Formula  Symmetry  System  Method  Remark  Result
Ga8BiAs7  F-43m, cubic  (110) face  DFT (r2SCAN)  -  surface energy σ 0.61 J m-2
Au4In3  I4/mmm, tetragonal  -  DFT (r2SCAN)  -  Drude plasma frequency 6.04 eV; Fermi-surface rms average of v_F 10.2 ×10⁵ m/s; λ × ρ_0 14.6 ×10⁻¹⁶ Ω m²; ħω_p,min 5.01 eV; plasma frequency along the direction where it is highest 6.49 eV; ρλ along the most favorable axis 12.9 ×10⁻¹⁶ Ω m²
Sr13Mg2  P-1  -  DFT (r2SCAN)  -  shear elastic modulus 7.4 GPa; E-modulus 18.8 GPa; transverse contraction ratio 0.26; D_calc 2.54 g cm⁻³; hydrostatic bulk modulus 13.0 GPa; universal elastic anisotropy index 2.5
YAgSe2  Cm, monoclinic  -  DFT (r2SCAN)  -  mean Ag Bader volume 21.1 Å^3; mean Y Bader volume 15.0 Å^3; mean Se Bader volume 31.0 Å^3
LiDyW2O8  P2/c, monoclinic  -  DFT (r2SCAN)  -  electron density-of-states effective mass 5.6 m0; conduction-band effective DOS at 300 K 3.3e+20 cm⁻³; splitting between the lowest and second-lowest conduction bands 0.00 eV; hole eff. mass 3.4 m0; m_dh* 4.1 m0; 300 K effective density of valence-band states N_V 2.1e+20 cm⁻³
La6FeGa2  P-62m, hexagonal  -  DFT (r2SCAN)  -  maximum sphere-projected spin moment 2.66 μ_B
In2UO6  P321, trigonal  (11-20) face  DFT (r2SCAN)  -  surface energy σ 1.10 J m-2
HgB4O7  Pmn21  -  DFT (r2SCAN)  -  Hg 5d electron count per atom (filled states) 10; VBM-referenced center of mass of the occupied Hg 5d partial DOS -4.71 eV; B 2p electron count per atom (filled states) 1.1; VBM-referenced center of mass of the occupied B 2p partial DOS -6.00 eV; O 2p electron count per atom (filled states) 4.9; VBM-referenced center of mass of the occupied O 2p partial DOS -3.55 eV
RhSbS  P2_13, cubic  -  DFT (r2SCAN)  -  electronic dielectric permittivity ε_el (r2SCAN meta-GGA) 17.66
CaMn2O4  Pbcm, orthorhombic  -  r2SCAN+U  -  average second-order on-site IFC of Ca atoms 151 N/m; average second-order on-site IFC of Mn atoms 311 N/m; average second-order on-site IFC of O atoms 194 N/m
melt-quenched amorphous (Ta2O5)0.724(GeO2)0.276  -  -  DFT (r2SCAN)  a learned potential made the glass  ε(0) 16.364
Mg2Ga  P-62m  on the lattice of Mg2Si  DFT (r2SCAN)  doubtful  average DOS within approximately ±0.2 eV of the Fermi level 0.471 states/eV per atom
RbTaF6  Fm-3m, cubic  -1% uniaxial strain parallel to [001]  HSE06+BSE  -  electron–hole binding energy of the lowest direct excitonic state 4.899 eV; energy of the first bright exciton 5.200 eV; BSE refractive index at 589 nm 1.394
Rb4Ce3BiS8  R-3m, rhombohedral  -  r2SCAN+rVV10  -  electron density-of-states effective mass 3.5 m0; conduction-band effective DOS at 300 K 1.6e+20 cm⁻³; energy separation to the next conduction band of the same spin 0.00 eV; spin splitting between the conduction band edges 0.07 eV; m_dh* 19 m0; 300 K effective density of valence-band states N_V 2.1e+21 cm⁻³
Zr12PdZn3  P4/mmm, tetragonal  -  DFT (r2SCAN)  -  V_zz at the Pd nucleus -1.44 ×10²¹ V/m²; quadrupole asymmetry parameter for palladium 0.00; abs(C_Q) for Pd 23.0 MHz; max. NQR freq. (Pd) 6.89 MHz
SrBiO2(NO3)  Cm, monoclinic  -  DFT (r2SCAN)  -  C46 0.8 GPa